{"formula": "tetragonal Mg₃₀ZnNiO₃₂", "sg": "P4/mmm", "xc": "r²SCAN+U shifted to the HSE06 gap", "refractive index at long wavelengths": 1.71, "electronic permittivity": 2.93, "refractive index at 589 nm": 1.73, "birefringence at long wavelengths": 0.005, "birefringence at 589 nm": 0.006, "Abbe number": 61}
{"formula": "monoclinic SrTeSe₂", "sg": "Pm", "xc": "r²SCAN+rVV10 shifted to the HSE06 gap", "refractive index at long wavelengths": 3.02, "electronic permittivity": 9.09, "refractive index at 589 nm": 3.63, "birefringence at long wavelengths": 0.760, "birefringence at 589 nm": 1.384, "onset of direct absorption at 1 per μm [eV]": 1.50}
{"formula": "triclinic C₁₅H₁₂Ag₂N₄O₆S", "sg": "P-1", "xc": "r²SCAN+rVV10 shifted to the HSE06 gap", "refractive index at long wavelengths": 1.85, "electronic permittivity": 3.43, "refractive index at 589 nm": 1.91, "birefringence at long wavelengths": 0.345, "birefringence at 589 nm": 0.390, "Abbe number": 21}
{"formula": "Li4MnW3O12", "sg": "P2", "xc": "r²SCAN+U shifted to the HSE06 gap", "refractive index at long wavelengths": 2.09, "electronic permittivity": 4.36, "refractive index at 589 nm": 2.16, "birefringence at long wavelengths": 0.107, "birefringence at 589 nm": 0.104, "Abbe number": 18}
{"formula": "cubic In₄SnS₄", "sg": "Pa-3", "xc": "r²SCAN+rVV10 shifted to the HSE06 gap", "refractive index at long wavelengths": 2.74, "electronic permittivity": 7.52, "refractive index at 589 nm": 3.11, "onset of direct absorption at 1 per μm [eV]": 2.21, "calculated onset above band gap [eV]": 0.02, "onset of direct absorption at 10 per μm [eV]": 2.96}
{"formula": "cubic Cs₃Re₄O₄(PO₄)₃", "sg": "P-43m", "xc": "r²SCAN shifted to the HSE06 gap", "refractive index at long wavelengths": 1.99, "electronic permittivity": 3.96, "refractive index at 589 nm": 2.05, "onset of direct absorption at 1 per μm [eV]": 1.54, "calculated onset above band gap [eV]": 0.10, "onset of direct absorption at 10 per μm [eV]": 3.56}
{"formula": "monoclinic Li₂MnCl₆", "sg": "P2₁/c", "xc": "r²SCAN+U shifted to the HSE06 gap", "refractive index at long wavelengths": 2.05, "electronic permittivity": 4.22, "refractive index at 589 nm": 2.38, "birefringence at long wavelengths": 0.042, "birefringence at 589 nm": 0.087, "onset of direct absorption at 1 per μm [eV]": 2.21}
{"formula": "trigonal CsCeHgBr₆", "sg": "P312", "xc": "r²SCAN+rVV10 shifted to the HSE06 gap", "refractive index at long wavelengths": 1.71, "electronic permittivity": 2.93, "refractive index at 589 nm": 1.74, "birefringence at long wavelengths": 0.013, "birefringence at 589 nm": 0.016, "Abbe number": 35}
{"formula": "orthorhombic KAu₂AsS₄", "sg": "I222", "xc": "r²SCAN+rVV10 shifted to the HSE06 gap", "refractive index at long wavelengths": 2.48, "electronic permittivity": 6.17, "refractive index at 589 nm": 2.75, "birefringence at long wavelengths": 0.232, "birefringence at 589 nm": 0.246, "onset of direct absorption at 1 per μm [eV]": 2.36}
{"formula": "triclinic C₂₂H₂₄N₄NiO₈", "sg": "P-1", "xc": "r²SCAN+rVV10 shifted to the HSE06 gap", "refractive index at long wavelengths": 1.77, "electronic permittivity": 3.14, "refractive index at 589 nm": 1.82, "birefringence at long wavelengths": 0.335, "birefringence at 589 nm": 0.391, "Abbe number": 20}
{"formula": "monoclinic TlPuGeS₃", "sg": "P2₁/m", "xc": "r²SCAN+rVV10 shifted to the HSE06 gap", "refractive index at long wavelengths": 2.78, "electronic permittivity": 7.75, "refractive index at 589 nm": 3.17, "birefringence at long wavelengths": 0.301, "birefringence at 589 nm": 0.456, "onset of direct absorption at 1 per μm [eV]": 1.80}
{"formula": "tetragonal Ac₂NTeF", "sg": "I-4m2", "xc": "r²SCAN+rVV10 shifted to the HSE06 gap", "refractive index at long wavelengths": 2.53, "electronic permittivity": 6.38, "refractive index at 589 nm": 2.71, "birefringence at long wavelengths": 0.058, "birefringence at 589 nm": 0.105, "onset of direct absorption at 1 per μm [eV]": 2.76}